Simulation summary

DFT (r2SCAN) predicts that Ag₂Sr₂Ba (P2₁/m) has a dNN(Ag–Ag) of 3.01 Å, a first-neighbor distance r(Sr–Ag) of 3.27 Å and a first-neighbor distance r(Ba–Ag) of 3.35 Å.
r²SCAN+rVV10 with HSE06 band edges gives an YOI/WS₂ heterobilayer a CBO (YOI relative to WS₂) of 1.41 eV.
DFT (r2SCAN) predicts that LiThPt2Ga2 (P-3m1) has an absorption cross section per unit volume of a small sphere in water from 400 to 700 nm of 23 μm²/μm³ and an absorption cross section per unit volume of a small sphere in water from 700 to 1350 nm of 4.6 μm²/μm³.
r²SCAN with HSE06 band edges predicts that the Va_In defect in AgInS₂O₈ (C2/m) (in the growth that favours it most) (remark: further charges may be stable) has a formation energy at the VBM for charge state -2 of 5.21 eV and a formation energy at the VBM for charge state -3 of 7.73 eV.
r²SCAN+rVV10 gives P4/mmm MnIr(101) on Pnma BeAl2O4(100) (remark: this method failed a lab check: work of separation) a work of separation of 2.47 J m-2.
DFT (r2SCAN) predicts that ordered CuBS₀.₅TeSe₀.₅ (C2) has a me* of 0.35 m_0.
r²SCAN + SOC gives In₂YbSe₄ (Cccm) (remark: The undoped crystal's own electrons and holes change the coefficient by 10 μV/K or more up to 10²¹ per cm³ at 300 K, up to 10²¹ at 600 K and up to 10²¹ at 900 K, and the second set's often at heavier doping and lower temperature too. Those values, of which some even have their sign reversed, hang on the overlap, and on giving electrons and holes the same relaxation time. r2SCAN can close a real gap. HSE06 gives these bands a gap of 0.88 eV; The holes are so heavy that they may hop rather than move in bands, which the calculation assumes) a σ/τ at zero doping and T = 300 K of 18 ×10¹⁸ per Ω m s, a σ/τ at zero doping and T = 600 K of 34 ×10¹⁸ per Ω m s and a σ/τ at zero doping and T = 900 K of 43 ×10¹⁸ per Ω m s.
DFT (r2SCAN) gives Ta₄NiS₈ (P6₃/mmc) a ΔHf of -1.17 eV atom⁻¹.
DFT (r2SCAN) gives the 193Ir Mössbauer spectrum of Ir₆Rh₃Cr (P2₁/m) an average isomer shift relative to Ir metal of 0.54 mm/s.
DFT (r2SCAN) predicts that URu3B2 (P6/mmm) has an absolute value of eQV_zz/h at the boron nucleus of 0.083 MHz and a highest nuclear quadrupole resonance frequency of boron of 0.041 MHz.
r²SCAN, for the best-conducting or the mean polarisation predicts that Ti₃O₂NF₃ (Cmmm) has a lowest plasmon energy (best-conducting or mean polarization) of 2.31 eV.
DFT (r2SCAN) gives BaRuAl3 (Pm-3m) a B0 of 79 GPa.
DFT (r2SCAN) predicts that PX-phase TiPbO₃ (-3.6% uniaxial strain along [001]) has an avg. transverse strain εT of 1.789 %.
r²SCAN and r²SCAN+rVV10 predicts that MgBa₂S₃ (Pnma) has a frequency of the highest polar LO mode of 379 cm-1.
r²SCAN and HSE06 predicts that delafossite AgYbO₂ has an ε∞ of 4.34, an ionic part of the relative permittivity of 4.57, a real part of the refractive index of 2.08, a Δn of 0.069, a reflectivity below the band gap of 0.124 and an electronic polarizability volume of 7.95 Å³ per formula unit.
DFT (r2SCAN) predicts that PtCr₃V₄ (P4/mmm) has an interband imaginary permittivity ε″ at 3 eV of 28 and an interband imaginary permittivity ε″ at 5 eV of 8.9.
DFT (r2SCAN) gives Pd₂MgLa₂ (P4/mbm) a lanthanum 5d density of states at the Fermi energy per eV per lanthanum atom of 1.03, a lanthanum 4f density of states at the Fermi energy per eV per lanthanum atom of 0.099 and a palladium 4d density of states at the Fermi energy per eV per palladium atom of 0.095.
vdW-DF3-opt2 gives AlBNP (P3m1) an atomic volume of 11.6 Å³ per atom.
DFT (r2SCAN) predicts that Bi₂TbNa₃S₆ (C2/m) (remark: 4f levels left out) has a computed band gap of 2.47 eV.
hybrid DFT (HSE06) predicts that the (101̄0) surface plane of Ga₃As₂Sb (P31m) (6.2 Å film) has a computed band gap of 1.29 eV.
hybrid DFT (HSE06) gives FeBaSbO₆ (P312) (spins alternating (10-11) planes) a largest on-site spin moment of 2.861 μB.
DFT (r2SCAN) gives PbCa₄Te₅ (I4/mmm) a lowest optical phonon frequency at Γ (imaginary shown as negative) of 29.16 cm-1.
DFT (r2SCAN) gives Ba8Au2Ge (Cm) an electron occupation of the 4p subshell per germanium atom of 4.4 and a band center ε_4p − EF of occupied Ge states of -1.17 eV.
hybrid DFT (HSE06) gives AuPt₃Zr₂Hf₂ (P1) (remark: doubtful: it includes the strain energy of another functional's geometry) a ΔHf of -0.88 eV atom⁻¹.